Calculated properties

Formula  Symmetry  Method  Calculated band gap [eV]
C23H18Ag2N12  P1, #1  HSE06 hybrid DFT  3.6